First-principles data

GGA-PBEsol predicts that tetragonal Ti2NbAl5 (I4/mmm, no. 139) has a unit cell volume (16 atoms) of 250.9 Å³ and a volume per atom of 15.68 Å³.